Computed values

| Compound | Symmetry | System | Theory | Result | observed |
|---|---|---|---|---|---|
| rhombohedral LiYSSe | R3m | - | HSE06+BSE | binding energy Eb of the lowest-energy direct exciton 0.437 eV; energy of the first bright exciton 3.296 eV; index of refraction n at a wavelength of 589 nm accounting for electron-hole attraction 2.765 | - |
| monoclinic C2H4O2SSe | Pc | - | HSE06+BSE | binding energy Eb of the lowest-energy direct exciton 1.975 eV; index of refraction n at a wavelength of 589 nm accounting for electron-hole attraction 1.878 | - |
| rhombohedral MgCN2 | R-3m | - | G0W0+BSE | binding energy Eb of the lowest-energy direct exciton 1.479 eV; index of refraction n at a wavelength of 589 nm accounting for electron-hole attraction 1.806 | - |
| BeCN2 | I-4m2 | at 10 GPa | G0W0+BSE | binding energy Eb of the lowest-energy direct exciton 1.030 eV; index of refraction n at a wavelength of 589 nm accounting for electron-hole attraction 1.921 | - |
| CCl3F | Pnma | at 6 GPa | HSE06+BSE | binding energy Eb of the lowest-energy direct exciton 2.067 eV; energy of the first bright exciton 5.053 eV; index of refraction n at a wavelength of 589 nm accounting for electron-hole attraction 1.841 | - |
| α-Li2O | - | +2.25% [001]/[110] shear strain | HSE06+BSE | binding energy Eb of the lowest-energy direct exciton 0.966 eV; energy of the first bright exciton 6.179 eV; index of refraction n at a wavelength of 589 nm accounting for electron-hole attraction 1.824 | unstrained Li2O (Fm-3m): refractive index 1.644 (at 589.3 nm, 293 K) |
| SrWO4 | P2/c | - | HSE06+BSE | binding energy Eb of the lowest-energy direct exciton 1.417 eV; energy of the first bright exciton 3.671 eV; index of refraction n at a wavelength of 589 nm accounting for electron-hole attraction 2.101 | SrWO4 (scheelite, I41/a): refractive index 1.8853 (single crystal, at 589.3 nm, along c, minimum deviation prism) |